DFT results

formula & symmetry & system & functional & remark & result \\
\hline
α-lithium nitride & - & +2% biaxial strain in the (0001) plane, other dimensions held & GW (G0W0@PBE) & - & calculated smallest direct gap 1.903 eV \\
trigonal Au2 In1 Ni1 Sn1 & P3m1, #156 & - & PET-OMat-S (machine-learned potential) & - & volume 20.5 Å³/atom \\
AgMnCl3 & Cmcm & - & r2SCAN & - & largest atomic moment 4.43 μB; magnetisation 0.00 T; lead of parallel spins over the best other order -14 meV per magnetic atom \\
trigonal Ca1 Fe4 Na1 P4 & P$\bar{3}$m1, #164 & - & a learned potential, which relaxed it where DFT didn't & - & volume, as a learned potential alone relaxes it 16.22 Å³ per atom; formation energy, as a learned potential alone relaxes it -0.489 eV per atom; energy above rivals, as a learned potential alone relaxes it 157 meV per atom \\
cubic Cl6 Co1 Cr1 Cs1 & F$\bar{4}$3m, #216 & - & r2SCAN+U & - & largest atomic moment 2.85 μB; magnetisation 0.30 T; lead of parallel spins over the best other order 16 meV per magnetic atom \\
trigonal Mo1 Se1 Te1 & P3m1, #156 & sheet, 2 layers & rVV10 & doubtful & surface ionization energy 5.63 eV \\
HfO2: monoclinic HfO2 with 1 N and 1 O added, in charge state −1, structure a1f91e & - & - & r2SCAN & - & energy from the start -2.39 eV \\
orthorhombic F5 Mg2 Na1 & Cmmm, #65 & - & r2SCAN & - & net magnetic moment 0.00 μB/atom \\